Computed values

Formula	Symmetry	Theory	Computed band gap [eV]
thallium palladium fluoride (TlPdF3)	Pm-3m, #221	HSE06 hybrid DFT	3.45